| crystal | space group | method | wire-grid extinction ratio at 365 nm [dB] | wire-grid transmittance at 365 nm [%] |
|---|---|---|---|---|
| tetragonal MnPd6Tl | I4mm, no. 107 | Meep, on r2SCAN | 24.8 | 66 |